Simulation summary

crystal, space group, system, method, result
PbNiO3, Pnma, temperature: 300, "Boltzmann equation in PET-OMat, on a structure that the potential relaxed and DFT didn't", "directionally averaged lattice contribution to the thermal conductivity at 300 K (MLFF + BTE) 2.86 W m-1 K-1; maximum directional lattice thermal conductivity κ_lat at T = 300 K (BTE with MLIP force constants) 3.47 W m-1 K-1; lattice thermal conductivity along the least conductive direction at 300 K (BTE, machine-learned potential) 1.96 W m-1 K-1; lattice thermal conductivity anisotropy ratio κ_max/κ_min at 300 K (BTE, machine-learned potential) 1.77; average lattice thermal conductivity without isotope scattering at 300 K from the Boltzmann transport equation with a machine-learned interatomic potential 2.87 W m-1 K-1; average phonon linewidth-to-frequency ratio at 300 K from the Boltzmann transport equation with a machine-learned interatomic potential 4.07 %"
ordered Rb0.5K0.5GaO2, Pbca, temperature: 300, "Boltzmann equation in PET-MAD, on a structure that the potential relaxed and DFT didn't", directionally averaged lattice contribution to the thermal conductivity at 300 K (MLFF + BTE) 1.61 W m-1 K-1; average lattice thermal conductivity without isotope scattering at 300 K from the Boltzmann transport equation with a machine-learned interatomic potential 1.61 W m-1 K-1; average phonon linewidth-to-frequency ratio at 300 K from the Boltzmann transport equation with a machine-learned interatomic potential 3.96 %; four-phonon scattering rate normalized to the total rate for heat-carrying phonons at 300 K (BTE with MLP force constants) 14.0 %; cutoff MFP giving half of the total lattice thermal conductivity at 300 K by the BTE with a machine-learned force field 16.5 nm
BiAl8P7, F-43m, temperature: 300, "Boltzmann equation in PET-MAD, on a structure that the potential relaxed and DFT didn't", "directionally averaged lattice contribution to the thermal conductivity at 300 K (MLFF + BTE) 30.14 W m-1 K-1; maximum directional lattice thermal conductivity κ_lat at T = 300 K (BTE with MLIP force constants) 30.14 W m-1 K-1; lattice thermal conductivity along the least conductive direction at 300 K (BTE, machine-learned potential) 30.14 W m-1 K-1; lattice thermal conductivity anisotropy ratio κ_max/κ_min at 300 K (BTE, machine-learned potential) 1.00; average lattice thermal conductivity without isotope scattering at 300 K from the Boltzmann transport equation with a machine-learned interatomic potential 30.14 W m-1 K-1; average phonon linewidth-to-frequency ratio at 300 K from the Boltzmann transport equation with a machine-learned interatomic potential 0.39 %"